First-principles data

compound; symmetry; method; vibrational entropy S_vib at T = 50 K [J/(mol K)]; vibrational entropy S_vib at T = 100 K [J/(mol K)]; vibrational entropy S_vib at T = 200 K [J/(mol K)]; vibrational entropy S_vib at T = 298 K [J/(mol K)]; vibrational entropy S_vib at T = 600 K [J/(mol K)]; vibrational entropy S_vib at T = 1000 K [J/(mol K)]
monoclinic InGeS3; C2/m, no. 12; r2SCAN+rVV10; 20.0; 54.0; 113.0; 155.5; 238.0; 301.0
MnScIrO6; P-31c; r2SCAN+U; 6.3; 29.7; 93.6; 153.9; 288.9; 397.8
CsBiF6; R-3; r2SCAN; 56.0; 119.2; 212.0; 277.6; 406.4; 505.6
tetragonal Al2Zn2Ca; I4/mmm, no. 139; r2SCAN; 11.0; 46.0; 109.5; 154.5; 238.5; 301.5
cubic Sc2SrO4; Fd-3m, no. 227; r2SCAN; 7.0; 29.4; 86.8; 137.2; 244.3; 330.4
K2CaThSe4; P2/m; r2SCAN+rVV10; 40.8; 121.6; 240.0; 315.2; 452.8; 553.6
tetragonal CoZn2O4; P4122, no. 91; r2SCAN+U; 5.6; 26.6; 78.4; 125.3; 229.6; 314.3
orthorhombic TlNa3O2; Pnma, no. 62; r2SCAN; 17.4; 55.2; 124.8; 175.8; 274.8; 349.8
monoclinic HfAg2Ba2Se5; C2/m, no. 12; r2SCAN+rVV10; 82; 196; 349; 444; 616; 743
AgZnGaF6; P-31c; r2SCAN; 30.6; 81.0; 173.7; 244.8; 388.8; 500.4
tetragonal YCaSe2F; P4/nmm, no. 129; r2SCAN; 19.5; 60.0; 126.5; 172.0; 256.5; 319.5
orthorhombic Er2BaSe4; Pnma, no. 62; r2SCAN+rVV10; 39.9; 114.1; 219.1; 285.6; 405.3; 494.2